Simulation summary

Task: estimate the r2SCAN+rVV10 result for La₄RhSe₃ in Cmmm, orthorhombic.
Answer: energy above hull 44 meV/atom, cohesive energy 5.71 eV/atom, states at Fermi level 0.69 per eV per atom, unenhanced Sommerfeld coefficient 12.96 mJ/(mol K²) and density 6.62 g/cm³

Task: estimate the r2SCAN+rVV10 result for La₅AlS₄ in I4/m, tetragonal.
Answer: energy above hull 71 meV/atom, cohesive energy 5.72 eV/atom, states at Fermi level 0.39 per eV per atom, unenhanced Sommerfeld coefficient 9.3 mJ/(mol K²) and density 5.28 g/cm³

Q: What does r²SCAN give for Na₂N₂F in R3̄m, rhombohedral?
A: The energy above hull is 20 meV/atom, the cohesive energy is 3.77 eV/atom, the states at Fermi level is 0.32 per eV per atom, the unenhanced Sommerfeld coefficient is 3.80 mJ/(mol K²) and the density is 2.40 g/cm³.

Q: What does r²SCAN give for C14 CeOs2 in P63/mmc?
A: The energy above hull is 0.0 meV/atom, the cohesive energy is 6.98 eV/atom, the states at Fermi level is 1.04 per eV per atom, the unenhanced Sommerfeld coefficient is 7.32 mJ/(mol K²), the density is 15.81 g/cm³ and the formation energy with spin-orbit coupling is -0.265 eV/atom.
In the lab, CeOs2 (P63/mmc) shows a Sommerfeld coefficient of 21.99 mJ/(mol K²) (MgZn2 type).

Task: estimate the r²SCAN result for Y₆P₅Br in C2/m, monoclinic.
Answer: energy above hull 0.0 meV/atom, cohesive energy 5.44 eV/atom, states at Fermi level 0.27 per eV per atom, unenhanced Sommerfeld coefficient 7.7 mJ/(mol K²) and density 4.58 g/cm³

Task: estimate the r²SCAN result for MgZr4Co5 in P4/mmm.
Answer: energy above hull 36 meV/atom, cohesive energy 5.04 eV/atom, states at Fermi level 0.52 per eV per atom, unenhanced Sommerfeld coefficient 12.4 mJ/(mol K²) and density 7.04 g/cm³

Task: estimate the r²SCAN result for Mg₅MnAu₆ in Immm, orthorhombic.
Answer: energy above hull 8 meV/atom, cohesive energy 3.25 eV/atom, states at Fermi level 0.29 per eV per atom, unenhanced Sommerfeld coefficient 8.2 mJ/(mol K²), density 10.85 g/cm³ and formation energy with spin-orbit coupling -0.567 eV/atom

Task: estimate the r²SCAN result for Y2GaAl in Fm-3m.
Answer: energy above hull 98 meV/atom, cohesive energy 4.20 eV/atom, states at Fermi level 0.37 per eV per atom, unenhanced Sommerfeld coefficient 3.44 mJ/(mol K²) and density 4.94 g/cm³

Task: estimate the r²SCAN result for TmNi₂P₂ in I4/mmm, tetragonal.
Answer: energy above hull 0.0 meV/atom, states at Fermi level 0.28 per eV per atom, unenhanced Sommerfeld coefficient 3.25 mJ/(mol K²) and density 8.53 g/cm³

Q: What does r²SCAN give for YFe₂ in I4₁/amd, tetragonal?
A: The energy above hull is 55 meV/atom, the cohesive energy is 4.44 eV/atom, the states at Fermi level is 0.74 per eV per atom, the unenhanced Sommerfeld coefficient is 5.25 mJ/(mol K²) and the density is 6.68 g/cm³.

Q: What does r2SCAN+rVV10 give for Na2Po5 in C2/m?
A: The energy above hull is 91 meV/atom, the cohesive energy is 2.43 eV/atom, the states at Fermi level is 0.42 per eV per atom, the unenhanced Sommerfeld coefficient is 7.00 mJ/(mol K²), the density is 7.24 g/cm³ and the formation energy with spin-orbit coupling is -0.311 eV/atom.

Task: estimate the r²SCAN result for CaMg₂In₃ in P6₃/mmc, hexagonal.
Answer: energy above hull 89 meV/atom, cohesive energy 2.39 eV/atom, states at Fermi level 0.37 per eV per atom, unenhanced Sommerfeld coefficient 5.22 mJ/(mol K²) and density 4.76 g/cm³

Q: What does r²SCAN give for HoB₄ (holmium tetraboride) in P4/mbm, tetragonal?
A: The energy above hull is 0.0 meV/atom, the states at Fermi level is 0.10 per eV per atom, the unenhanced Sommerfeld coefficient is 1.15 mJ/(mol K²) and the density is 6.92 g/cm³.
As measured, it has a density of 6.79 g/cm³ (X-ray).

Task: estimate the r2SCAN+U+rVV10 result for CuMoBr₆ in R3̄, rhombohedral.
Answer: energy above hull 110 meV/atom, states at Fermi level 0.51 per eV per atom, unenhanced Sommerfeld coefficient 9.52 mJ/(mol K²) and density 5.28 g/cm³

Task: estimate the r²SCAN result for Ba₃Zn₂Al₂ in Pbcm, orthorhombic.
Answer: energy above hull 79 meV/atom, cohesive energy 2.49 eV/atom, states at Fermi level 0.67 per eV per atom, unenhanced Sommerfeld coefficient 10.99 mJ/(mol K²) and density 4.54 g/cm³

Task: estimate the r²SCAN result for Zr₃FeAl₃Sn₂ in P6̄2m, hexagonal.
Answer: energy above hull 94 meV/atom, cohesive energy 4.78 eV/atom, states at Fermi level 0.44 per eV per atom, unenhanced Sommerfeld coefficient 9.27 mJ/(mol K²), density 6.28 g/cm³ and formation energy with spin-orbit coupling -0.441 eV/atom